Computed values

- Nb2MoReTe8 (P3m1): HSE06 (remark: another spin order may be lower) total magnetic moment 2.32 μB/formula unit
- CrNi2Pd (P4/mmm): PBEsol total magnetic moment 2.22 μB/formula unit
- BaZrCo2 (P4/mmm): PBEsol total magnetic moment 0.39 μB/formula unit
- Sr2GeO4 (Pna21): r2SCAN total magnetic moment 0.00 μB/formula unit
- Y3NiAl3Si2 (P-62m): r2SCAN total magnetic moment 0.00 μB/formula unit
- Nb3ZnH (P42/mmc): r2SCAN (remark: the magnetic order is undecided) total magnetic moment 0.29 μB/formula unit
- BaTi2PdAs4 (P63/mmc): r2SCAN total magnetic moment 0.00 μB/formula unit
- Nb4Fe2C (Fd-3m): r2SCAN total magnetic moment 0.00 μB/formula unit